Simulation summary

Compound  Symmetry  System  Theory  Result
LaCeBr5  P21/m  -  r2SCAN+U  effective valence band density of states (300 K) 1.3e+20 cm⁻³; valence-band separation Ev1 − Ev2 within the VBM spin channel 0.00 eV
L12 YbIn3  -  neutral In vacancy, indium chemical potential at its upper limit  r2SCAN  formation energy of the unrelaxed defect 1.22 eV; ΔM_net 0.0 Bohr magnetons
Ti3GeO8  #47  -  WC  theoretical direct band gap 1.386 eV
Y3Cu2Zn  #123  -  r2SCAN  formation energy per atom -0.28 eV atom⁻¹